- Ni4Cu3 (I4/mmm, no. 139): r2SCAN meta-GGA unit cell volume 152.4 Å³, number of formula units Z 2